Calculated properties

LiFeV2O7 in Cc by r2SCAN+U => unit cell volume (44 atoms) 572.0 Å³
Li2InGaTe4 in I-4 by MACE-MPA-0 (machine-learned potential) => unit cell volume (16 atoms) 511.0 Å³
C20H12Cl2HgN2 in P2/c, no. 13 by r2SCAN+rVV10 => unit cell volume 885.0 Å³, number of atoms in the cell 74, volume per atom 11.96 Å³
Sn6SiGe3 in Imm2, no. 44 by DFT (r2SCAN) => unit cell volume (20 atoms) 594.7 Å³